DFT results

- FeAl5 in P-62m, no spin: WC (remark: doubtful: it includes the strain energy of another functional's geometry) relative energy vs. the run started from ferromagnetic order -0.01 meV per Fe atom